DFT results

DFT (r2SCAN) gives CsNbO(SO4)2 in Pnma an average Bader volume per Cs atom of 37.5 Å^3, an average Bader volume per Nb atom of 9.7 Å^3, an average Bader volume per S atom of 3.6 Å^3 and an average Bader volume per O atom of 16.7 Å^3.
DFT (r2SCAN) gives cubic strontium nitride fluoride in Fd-3m an average Bader volume per Sr atom of 18.6 Å^3, an average Bader volume per N atom of 21.0 Å^3 and an average Bader volume per F atom of 17.2 Å^3.